r2SCAN+rVV10 run on orthorhombic CsRbAgSb [Ama2] finished: unsigned quadrupole coupling constant (QCC) of Sb = 123 MHz, max. NQR freq. (Sb) = 34.4 MHz
r2SCAN+U run on rhombohedral GeV(BO₃)₂ [R-3] finished: unsigned quadrupole coupling constant (QCC) of V = 1.70 MHz, max. NQR freq. (V) = 0.365 MHz, principal component of the electric field gradient at the boron site = 2.82 ×10²¹ V/m², asymmetry parameter of the electric field gradient at B = 0.00, unsigned quadrupole coupling constant (QCC) of B = 2.77 MHz, max. NQR freq. (B) = 1.38 MHz
r²SCAN run on tetragonal Ba₂MgZn₄Sn₃ [P-4m2] finished: unsigned quadrupole coupling constant (QCC) of Mg = 6.55 MHz, max. NQR freq. (Mg) = 1.96 MHz
r2SCAN+U run on trigonal CaMnTeO₆ [P-31c] finished: unsigned quadrupole coupling constant (QCC) of O = 5.87 MHz, max. NQR freq. (O) = 1.57 MHz
r²SCAN run on orthorhombic ScNiGa₂ [Cmcm] finished: unsigned quadrupole coupling constant (QCC) of Ni = 11.1 MHz, max. NQR freq. (Ni) = 5.74 MHz, principal component of the electric field gradient at the gallium site = 5.24 ×10²¹ V/m², asymmetry parameter of the electric field gradient at Ga = 0.06, unsigned quadrupole coupling constant (QCC) of Ga = 21.7 MHz, max. NQR freq. (Ga) = 10.8 MHz
r²SCAN run on MgPd2Ag [P4/mmm] finished: unsigned quadrupole coupling constant (QCC) of Pd = 101 MHz, max. NQR freq. (Pd) = 28.8 MHz, principal component of the electric field gradient at the silver site = -3.85 ×10²¹ V/m², asymmetry parameter of the electric field gradient at Ag = 0.00
r2SCAN+rVV10 run on NiBSe3 [C2/m] finished: unsigned quadrupole coupling constant (QCC) of B = 1.45 MHz, max. NQR freq. (B) = 0.724 MHz
r²SCAN run on orthorhombic NiPt₅Al₂ [Pbam] finished: unsigned quadrupole coupling constant (QCC) of Al = 2.38 MHz, max. NQR freq. (Al) = 0.683 MHz
r2SCAN+U run on pyrochlore Lu₂V₂O₇ [Fd-3m] finished: unsigned quadrupole coupling constant (QCC) of V = 8.30 MHz, max. NQR freq. (V) = 1.78 MHz
r2SCAN+rVV10 run on monoclinic Ba₆Bi₂SbAt₃ [C2/m] finished: unsigned quadrupole coupling constant (QCC) of Sb = 62.7 MHz, max. NQR freq. (Sb) = 18.8 MHz
r²SCAN run on monoclinic ScHf₂TiP₄ [P2/m] finished: unsigned quadrupole coupling constant (QCC) of Ti = 4.84 MHz, max. NQR freq. (Ti) = 1.04 MHz
r²SCAN run on rhombohedral Na₃MnRh₃S₈ [R-3m] finished: unsigned quadrupole coupling constant (QCC) of Mn = 14.2 MHz, max. NQR freq. (Mn) = 4.26 MHz, principal component of the electric field gradient at the rhodium site = -2.83 ×10²¹ V/m², asymmetry parameter of the electric field gradient at Rh = 0.82